We ran MACE-MPA-0 (machine-learned potential) on rhombohedral Ba-Pd-Au compound BaPd$_{2}$Au (R$\bar{3}$m) and found that its atomic volume is 25.8 Å^3/atom.
When monoclinic ordered Sr$_{1.5}$Ca$_{1.5}$Zn (P2/m) is calculated with DFT (PBEsol), the enthalpy of formation is -0.08 eV per atom.